DFT results

- Ba3SrZn8Al2Sn6 (Fmm2): HSE06 average volume per atom 24.6 Å^3/atom
- VMn2 (I4/mmm): PET-OMat-S (machine-learned potential) (remark: without LO-TO splitting) maximum zone-center phonon frequency (no LO-TO splitting) 313 cm^-1
- cubic ScPdSb(110)/cubic Ba2MgWO6(110) interface: r2SCAN+rVV10 work of interfacial separation 1.14 J m⁻², shortest interatomic distance across the interface 1.96 Å, dipole-induced potential shift at the interface 1.06 eV
- GeSi7 (P-43m), B on Ge's site, in the growth that favours it most: r2SCAN with HSE06 band edges defect formation energy E^f for a mid-gap Fermi level 0.76 eV
- LaFe2Ni3 (P6/mmm): r2SCAN lanthanum site moment -0.15 μB, iron site moment 2.97 μB, nickel site moment 0.68 μB
- Mg5NiCu4 (P4/mmm): r2SCAN Ni-3d N(EF) per eV per Ni atom 0.62, Cu-3d N(EF) per eV per Cu atom 0.060
- scandium antimonide (P63/mmc), starting prototype: NiAs: PBEsol speed of sound (longitudinal, polycrystalline) 4.749 km/s, transverse elastic wave velocity in the polycrystal 2.687 km/s, Debye temperature from elastic constants 304.0 K
- Zr4AuGa3 (Pmm2): r2SCAN interband part of Im ε(ω) at a photon energy of 3 eV 12, interband part of Im ε(ω) at a photon energy of 5 eV 8.6
- FePd3 (I4/mmm): PBEsol+SOC density of electronic states g(E) within roughly 0.2 eV on either side of the Fermi level 0.755 states/eV per atom, largest local magnetic moment (spin contribution) 3.226 μB, largest absolute orbital contribution to an atom's magnetic moment 0.078 μB; vs experimental value: FePd3 (Cu3Au type, Pm-3m): ordered moment = 2.72 μB (for Fe, ordered state)
- chalcopyrite copper indium sulfide: r2SCAN lowest optical-branch frequency at the BZ center (negative for an imaginary mode) 71.94 cm^-1, orientation-averaged phonon thermal conductivity at 300 K 9.182 W m⁻¹ K⁻¹, 300 K lattice thermal conductivity (LTC) transverse to the c axis 9.055 W m⁻¹ K⁻¹, c-axis lattice thermal conductivity at 300 K 9.436 W m⁻¹ K⁻¹, isotropic average of the lattice thermal conductivity tensor at 300 K in the absence of isotopic disorder 9.219 W m⁻¹ K⁻¹; vs experimental value: thermal conductivity = 0.037 W/(cm K) (chalcopyrite)
- ordered InP0.5As0.5 (Pm), (001) plane strained biaxially by +2.4%: PBEsol average volume per atom 27.7 Å^3/atom
- infinite-layer NdNiO2: r2SCAN+U volume-normalized absorption cross section of a small nanosphere in water (400–700 nm) 9.3 μm²/μm³, volume-normalized absorption cross section of a small nanosphere in water (700–1350 nm) 9.5 μm²/μm³
- Sr3IrAg (C2/m): r2SCAN mass density 5.38 g/cm³
- nickel fluoride(110) surface (Pbcn): r2SCAN surface ionization potential (IP) 7.21 eV
- Al4P2AsSb (R3m): r2SCAN+D3(BJ) ΔHf -0.51 eV per atom
- K3NdV2O8 (P21/m): r2SCAN shifted to the HSE06 gap refractive index in the long-wavelength limit 1.85, ε_inf 3.43, refractive index at 589 nm 1.89, long-wavelength birefringence 0.019, optical anisotropy Δn (589 nm) 0.020, Abbe number Vd 31